Calculated properties

rVV10 gives RhSbS3 (space group P21/m) an atomic volume of 21.5 Å³/atom. r2SCAN gives NaCu2O3 (space group Pmmn) a net spin moment of 0.00 μ_B/atom. r2SCAN predicts that Sc6Co2Ni3Pt (space group I4mm) (remark: doubtful) has a formation enthalpy of -0.59 eV per atom. r2SCAN shifted to the HSE06 gap gives SrCrThN4 (space group P21/m) a refractive index extrapolated to infinite wavelength of 2.53, an electronic part of the relative permittivity (ε_el) of 6.40, a RI at 589 nm of 2.71, a zero-frequency electronic birefringence Δn(0) of 0.245, a double refraction for 589 nm light of 0.308 and an Abbe number of 9.6. r2SCAN+rVV10 predicts that La4Sb2AsSe (space group P2/m) has a compression modulus of 65 GPa. r2SCAN predicts that Sc2Mg2Ag (space group I4/mmm) has a width of the hyperbolic frequency range of 0.00 eV and an average interband ε₂ between 800 and 2500 nm of 35. r2SCAN+D3(BJ) predicts that InAl6N7 (space group R3m) has a calculated electronic band gap of 1.79 eV. r2SCAN predicts that PaPt2Al (space group P63/mmc) has a formation enthalpy of -1.11 eV per atom. r2SCAN gives Sr2P2O7 (space group C2/m) a shortest P–O bond length of 1.52 Å and a shortest Sr–O bond length of 2.48 Å. r2SCAN+rVV10 with HSE06 band edges predicts that P-4m2 AlInP2(112) [zincblende (110)] on Pmc21 AlGaN2(100) [wurtzite (11-20)] has a barrier height for holes going from AlInP2 to AlGaN2 of 1.78 eV and a barrier height for electrons going from AlGaN2 to AlInP2 of -0.42 eV. HSE06 predicts that Cr3Pd (space group Pm-3n) has an atomic volume of 12.1 Å³/atom. r2SCAN gives ScTiIr2 (space group P4/mmm) a Sc 3d electron count per atom (filled states) of 1.9, a barycentre of the filled part of the Sc 3d band referenced to the Fermi energy of -2.93 eV, a Ti 3d electron count per atom (filled states) of 2.8, a barycentre of the filled part of the Ti 3d band referenced to the Fermi energy of -3.39 eV, an Ir 5d electron count per atom (filled states) of 8.0 and a barycentre of the filled part of the Ir 5d band referenced to the Fermi energy of -3.51 eV.